Simulation summary

1. Sc3Ga2Al (Cmmm): r2SCAN meta-GGA plasma frequency 3.53 eV, rms Fermi velocity 4.78 ×10⁵ m/s, resistivity times mean free path 20.4 ×10⁻¹⁶ Ω m², lowest plasma frequency 3.43 eV, highest plasma frequency 3.58 eV, resistivity times mean free path along best axis 19.6 ×10⁻¹⁶ Ω m²
2. Mg2Cu5Ga4 (Fmmm): r2SCAN meta-GGA plasma frequency 5.15 eV, rms Fermi velocity 7.60 ×10⁵ m/s, resistivity times mean free path 15.0 ×10⁻¹⁶ Ω m², lowest plasma frequency 4.54 eV, highest plasma frequency 6.10 eV, resistivity times mean free path along best axis 10.2 ×10⁻¹⁶ Ω m²